Within r2SCAN+rVV10, CaSnCl4 (No. 12) is found to have a conventional cell volume of 341.6 Å³ and a number of formula units Z of 2.

Within PBEsol, MgZn3S4 (No. 215) is found to have a cell volume of 159.7 Å³ and a number of formula units Z of 1.

Ti2CoCu (P4/mmm) was studied in r2SCAN (remark: doubtful), where its volume of the unit cell equals 55.58 Å³, its number of formula units Z equals 1 and its volume per atom equals 13.89 Å³.

Within r2SCAN+D3, SrBi2O6 (No. 162) is found to have a volume of the unit cell (9 atoms) of 142.4 Å³.

Within PBEsol, BaSnTi2O6 (No. 123) is found to have a cell volume V of 122.7 Å³ and a number of atoms in the cell of 10.

TiSiO4 (No. 44) was studied in r2SCAN, where its cell volume V (24 atoms) equals 503.3 Å³ and its volume per atom equals 20.97 Å³.

Hg2SnSiAs4 (No. 82) was studied in r2SCAN+rVV10, where its unit-cell volume equals 414.1 Å³, its number of formula units Z equals 2 and its volume per atom equals 25.88 Å³.

Within r2SCAN, MgV2O6 (No. 12) is found to have a unit cell volume (Z = 2) of 233.5 Å³.

Within r2SCAN, YbZr4S8 (No. 166) is found to have a cell volume V (hexagonal axes, Z = 3) of 887.6 Å³.

In2TiMoO6 (P4/mmm) was studied in MACE-MPA-0 (machine-learned potential), where its cell volume (Z = 1) equals 129.8 Å³.

Within HSE06, Ti6HfAl (No. 187) is found to have a unit-cell volume (8 atoms) of 141.4 Å³.

Na2LiAu (Cmme) was studied in r2SCAN, where its volume of the conventional unit cell (Z = 4) equals 416.5 Å³.

PtPb4 (No. 68) was studied in EAM (force field) (remark: doubtful: it relaxed to a cell whose proportions differ from the given one's by over 8%), where its unit cell volume equals 584.2 Å³ and its number of atoms in the cell equals 20.

Within LDA, ordered InTe0.5Se0.5 (No. 156) is found to have a conventional cell volume (8 atoms) of 243.2 Å³.

Within r2SCAN, KAgFe2Te4 (No. 3) is found to have a cell volume V of 275.3 Å³ and a number of formula units Z of 1.

Cu2SiO4 (I-42d) was studied in PBEsol (remark: doubtful), where its unit cell volume (Z = 4) equals 311.7 Å³.

MnFe2Ni (P3m1) was studied in r2SCAN, where its volume of the unit cell equals 49.39 Å³, its number of atoms in the cell equals 4 and its volume per atom equals 12.35 Å³.

Within r2SCAN, Li4BaS3 (No. 121) is found to have a volume of the unit cell (16 atoms) of 341.6 Å³ and a volume per atom of 21.35 Å³.

DyAu8In (No. 83) was studied in PBE, where its unit cell volume (10 atoms) equals 192.2 Å³.

BaGe5 (No. 191) was studied in PBEsol, where its unit-cell volume equals 132.8 Å³ and its number of atoms in the cell equals 6.

Within r2SCAN, Hf5Ru3 (P4/mmm) is found to have a unit cell volume (8 atoms) of 144.0 Å³ and a volume per atom of 18.00 Å³.

Within r2SCAN, La3MgAl2O9 (No. 164) is found to have a conventional cell volume of 168.5 Å³, a number of atoms in the cell of 15 and a volume per atom of 11.23 Å³.

SbS2 (C2/m) was studied in SCAN+rVV10, where its unit-cell volume (Z = 4) equals 278.8 Å³.

V3Mo4 (No. 139) was studied in PBEsol, where its unit cell volume (14 atoms) equals 199.1 Å³.